Cu3In2Sb4 (P4/mmm) | r²SCAN+rVV10 | formation energy from the elements 0.13 eV per atom
tetragonal Hf2ZrO6 (P4_2/mnm, no. 136) | HSE06 | computed VBM–CBM gap 5.52 eV